First-principles data

formula, functional, work of separation [J m⁻²], shortest interatomic distance across the interface [Å], contact potential across the interface [eV]
P63/mmc Hf(0001) on Pa-3 CuS2(100), r²SCAN+rVV10, 5.30, 2.41, -0.722